First-principles data

AgCl5K2Sr [#36] by r2SCAN+rVV10 -> mean atomic volume 27.5 A^3/atom
In3AlSbPAs2 [Cm] by PET-MAD-S 1.6 (machine-learned potential) -> mean atomic volume 27.7 A^3/atom
Nb6O [C2/m] by r²SCAN -> mean atomic volume 16.4 A^3/atom
Co2FeAl0.25Si0.75 [#225], randomly mixed alloy by r²SCAN -> mean atomic volume 11.1 A^3/atom
CdZnSb2 [P212121] by r²SCAN -> mean atomic volume 26.9 A^3/atom
Al2CoCu2Ru [#42] by r2SCAN+rVV10 -> mean atomic volume 13.0 A^3/atom
B2O6SrY [#15] by r²SCAN -> mean atomic volume 12.6 A^3/atom
LaMnIn5 [P4/mmm], -0.5% biaxial strain in the (100) plane by PET-OMat-S (machine-learned potential) -> mean atomic volume 25.3 A^3/atom